{"compound": "NiHf₂S₄", "space_group": "Cm", "method": "DFT (r2SCAN)", "field gradient Vzz (Ni) [×10²¹ V/m²]": -0.77, "field gradient's asymmetry (Ni)": 0.05, "quadrupole coupling size (Ni) [MHz]": 3.01, "highest NQR line (Ni) [MHz]": 1.51}
{"compound": "La₄SiTe₂Se", "space_group": "P2/m", "method": "r2SCAN+rVV10", "field gradient Vzz (Si) [×10²¹ V/m²]": 0.30, "field gradient's asymmetry (Si)": 0.59, "field gradient Vzz (Se) [×10²¹ V/m²]": -1.61, "field gradient's asymmetry (Se)": 0.06}
{"compound": "Ta₄Ru₅Rh", "space_group": "C2/m", "method": "DFT (r2SCAN)", "field gradient Vzz (Rh) [×10²¹ V/m²]": -8.99, "field gradient's asymmetry (Rh)": 0.40}
{"compound": "CsSmMnSe₃", "space_group": "Cmcm", "method": "r2SCAN+rVV10", "field gradient Vzz (Cs) [×10²¹ V/m²]": 4.86, "field gradient's asymmetry (Cs)": 0.38, "quadrupole coupling size (Cs) [MHz]": 0.403, "highest NQR line (Cs) [MHz]": 0.085, "field gradient Vzz (Mn) [×10²¹ V/m²]": -3.40, "field gradient's asymmetry (Mn)": 0.21}
{"compound": "Fr₃TiCl₆", "space_group": "C2/c", "method": "r2SCAN+U+rVV10", "field gradient Vzz (Ti) [×10²¹ V/m²]": 8.82, "field gradient's asymmetry (Ti)": 0.08, "quadrupole coupling size (Ti) [MHz]": 52.6, "highest NQR line (Ti) [MHz]": 11.3}
{"compound": "HgIn₄I₂Br₂", "space_group": "C2/m", "method": "r2SCAN+rVV10", "field gradient Vzz (I) [×10²¹ V/m²]": -14.8, "field gradient's asymmetry (I)": 0.49, "quadrupole coupling size (I) [MHz]": 247, "highest NQR line (I) [MHz]": 71.0, "field gradient Vzz (Br) [×10²¹ V/m²]": 8.56, "field gradient's asymmetry (Br)": 0.23}
{"compound": "Rb₃ZnCl₆", "space_group": "Cmc2₁", "method": "r2SCAN+rVV10", "field gradient Vzz (Zn) [×10²¹ V/m²]": 1.32, "field gradient's asymmetry (Zn)": 0.31, "quadrupole coupling size (Zn) [MHz]": 3.91, "highest NQR line (Zn) [MHz]": 1.15}
{"compound": "Na₂Ag₂PuTe₄", "space_group": "C2/m", "method": "r2SCAN+rVV10", "field gradient Vzz (Na) [×10²¹ V/m²]": 0.39, "field gradient's asymmetry (Na)": 0.31, "quadrupole coupling size (Na) [MHz]": 0.977, "highest NQR line (Na) [MHz]": 0.496, "field gradient Vzz (Ag) [×10²¹ V/m²]": 1.13, "field gradient's asymmetry (Ag)": 0.31}
{"compound": "Ca5Mg", "space_group": "P4/mmm", "method": "DFT (r2SCAN)", "field gradient Vzz (Mg) [×10²¹ V/m²]": 0.05, "field gradient's asymmetry (Mg)": 0.00, "quadrupole coupling size (Mg) [MHz]": 0.248, "highest NQR line (Mg) [MHz]": 0.074}
{"compound": "LaHfSn", "space_group": "P4/nmm", "method": "DFT (r2SCAN)", "field gradient Vzz (La) [×10²¹ V/m²]": -2.94, "field gradient's asymmetry (La)": 0.00, "quadrupole coupling size (La) [MHz]": 14.7, "highest NQR line (La) [MHz]": 3.14, "field gradient Vzz (Hf) [×10²¹ V/m²]": -0.40, "field gradient's asymmetry (Hf)": 0.18}
{"compound": "ScZnGa₆", "space_group": "Cmmm", "method": "DFT (r2SCAN)", "field gradient Vzz (Sc) [×10²¹ V/m²]": -0.89, "field gradient's asymmetry (Sc)": 0.01, "quadrupole coupling size (Sc) [MHz]": 4.72, "highest NQR line (Sc) [MHz]": 1.01, "field gradient Vzz (Zn) [×10²¹ V/m²]": 6.34, "field gradient's asymmetry (Zn)": 0.06}
{"compound": "Ba₄SrCa₈", "space_group": "R3̄m", "method": "DFT (r2SCAN)", "field gradient Vzz (Sr) [×10²¹ V/m²]": -0.67, "field gradient's asymmetry (Sr)": 0.00, "quadrupole coupling size (Sr) [MHz]": 4.93, "highest NQR line (Sr) [MHz]": 0.821}